{"formula": "MgBeCd4Se2Te4", "sg": "C2", "case": "-1% uniaxial strain along [010]", "xc": "DFT (PBEsol)", "remark": "doubtful", "low-frequency dielectric constant": 11}
{"formula": "La3Ni4P4", "sg": "Immm, no. 71", "xc": "r2SCAN meta-GGA", "Im ε_inter at ħω = 0.5 eV": 47, "Im ε_inter at ħω = 0.75 eV": 32, "Im ε_inter at ħω = 1 eV": 25, "Im ε_inter at ħω = 1.25 eV": 17, "Im ε_inter at ħω = 1.5 eV": 20, "Im ε_inter at ħω = 2 eV": 13}
{"formula": "Al4GeO8", "sg": "C2/m", "case": "Al on Ge's site", "xc": "r2SCAN with HSE06 band edges", "remark": "further charges may be stable", "number of unpaired electrons in the 0 charge state": 1, "number of unpaired electrons in the -1 charge state": 0.00}
{"formula": "La3Te2S", "sg": "C2/m, no. 12", "xc": "r2SCAN+rVV10", "orbital-resolved DOS at E_F for La 5d (eV⁻¹ per La atom)": 0.64, "orbital-resolved DOS at E_F for La 4f (eV⁻¹ per La atom)": 0.13, "orbital-resolved DOS at E_F for Te 5s (eV⁻¹ per Te atom)": 0.003, "orbital-resolved DOS at E_F for Te 5p (eV⁻¹ per Te atom)": 0.055, "orbital-resolved DOS at E_F for S 3p (eV⁻¹ per S atom)": 0.029}
{"formula": "Ag3Cu2F7", "sg": "I4/mmm", "case": "at 16 GPa", "xc": "r2SCAN meta-GGA", "average volume per atom [Å3/atom]": 11}
{"formula": "Cr3Pt", "sg": "Pm-3n", "xc": "r2SCAN meta-GGA", "unscreened Drude ħω_p [eV]": 2.16, "ħω of the lowest plasmon [eV]": 10.29, "solar absorptance α_s (opaque) [%]": 43, "visible transmittance T_vis at a film thickness of 10 nm [%]": 20, "average interband contribution to Im(ε) in the 800–2500 nm range": 46}
{"formula": "Pm-3n Nb3Au(111) on Fm-3m Cu(111), fit 2", "xc": "r2SCAN+rVV10", "work of separation [J/m2]": 3.44, "shortest nearest-neighbour distance across the interface [Å]": 2.46, "Φ(Nb3Au) − Φ(Cu) [eV]": -0.927}
{"formula": "Zr2MnNi2", "sg": "Immm, no. 71", "xc": "r2SCAN with spin–orbit coupling", "nickel orbital moment m_orb for S ∥ c [μ_B]": 0.024, "Zr orbital magnetic moment (spin quantization axis along b) [μ_B]": -0.002, "Ni orbital magnetic moment (spin quantization axis along b) [μ_B]": 0.025}
{"formula": "Ba4Ga2Te2S5", "sg": "P4/mbm, no. 127", "case": "evaluated at temperature T = 600 K", "xc": "r2SCAN+rVV10", "κ_ph [W/(m K)]": 0.99, "phonon thermal conductivity of the isotopically pure crystal [W/(m K)]": 1.0, "phonon thermal conductivity κ_ph in grains of size 100 nm [W/(m K)]": 0.80, "lattice component of thermal diffusivity [mm²/s]": 0.68, "constant-volume volumetric heat capacity ρc_v [MJ/(m³ K)]": 1.45, "heat-capacity-weighted anharmonic linewidth (% of frequency)": 4.3}
{"formula": "HfTi2CrC4", "sg": "C2/m, no. 12", "xc": "MACE-MPA-0 (machine-learned potential)", "enthalpy of formation [eV atom⁻¹]": -0.6}
{"formula": "Na4HF3", "sg": "Pm-3m", "xc": "HSE06 hybrid DFT", "theoretical band gap [eV]": 6.8}
{"formula": "Mg2CoO4", "sg": "Fd-3m, no. 227", "xc": "r2SCAN+U", "electron effective mass [m_e]": 6.20}
{"formula": "Sc2Au2CuZnAl2", "sg": "P-4m2, no. 115", "xc": "HSE12", "N(E) within ~0.2 eV of E_F [states/eV per atom]": 0.164}
{"formula": "W2Ru3Al", "sg": "P4/mmm, no. 123", "case": "lattice parameters set to Ti2Ru3Al values", "xc": "r2SCAN meta-GGA", "average nearest-neighbour interatomic distance [Å]": 2.616, "avg. NN distance at the W site (14 neighbors) [Å]": 2.828}
{"formula": "Ba2Ca(VO)2(PO4)4", "sg": "Pc", "xc": "r2SCAN meta-GGA", "effective mass of holes in the b direction [m_e]": 9.9, "m_h at 16° to the (001) plane normal [m_e]": 26}
{"formula": "Zr2V3Ge4", "sg": "Pnma", "xc": "r2SCAN meta-GGA", "N(E_F) [per eV per atom]": 0.40}
{"formula": "TaS (tantalum monosulfide)", "sg": "P63/mmc, no. 194", "xc": "mBEEF", "enthalpy of formation [eV atom⁻¹]": -0.6}
{"formula": "AsTaO4", "sg": "I41/a", "xc": "MACE-MPA-0+D3(BJ) (machine-learned potential)", "min. optical phonon freq. at Γ (imag. as negative) [cm⁻¹]": 62.74}
{"formula": "US2O9", "sg": "P-1, no. 2", "xc": "r2SCAN meta-GGA", "high-frequency dielectric constant": 2.82, "ε_ion": 3.64, "optical refractive index": 1.68, "birefringence": 0.089, "normal-incidence reflectivity from ε_∞": 0.064, "electronic dipole polarizability [Å³ per formula unit]": 15.5}
{"formula": "TaIrCu4", "sg": "F-43m", "xc": "DFT (PBEsol)", "bulk modulus [GPa]": 238}
{"formula": "VMo2C2", "sg": "R-3m", "xc": "optB88-vdW", "remark": "doubtful: it includes the strain energy of another functional's geometry", "enthalpy of formation [eV atom⁻¹]": -0.3}
{"formula": "B-tantalum(V) oxide", "sg": "C2/c, no. 15", "case": "molybdenum-for-tantalum substitution", "xc": "r2SCAN with HSE06 band edges", "zero-phonon line energy E_ZPL for capture of a hole by the defect with charge 0 [eV]": 3.04, "Franck–Condon shift for hole capture at charge 0 [eV]": 0.92, "avg. phonon energy (h⁺ capture at q = 0) [meV]": 83, "S (Huang–Rhys, lower bound) for h⁺ capture at q = 0": 11.0, "classical hole capture barrier (q = 0) [eV]": 1.23, "emission peak energy for radiative hole capture in charge state 0 [eV]": 2.12}
{"formula": "Ge3Te2Se", "sg": "P-3m1, no. 164", "xc": "G0W0 from HSE06 with spin-orbit coupling", "signed inversion gap at the G0W0 level (negative when bands are inverted) [eV]": 0.28, "G₀W₀ margin of the topological class [eV]": 0.28}
{"formula": "YOI/WTeS van der Waals heterostructure", "xc": "r2SCAN+rVV10 with HSE06 band edges", "remark": "this method failed a lab check: barrier for holes", "VBM of WTeS relative to YOI [eV]": 0.837}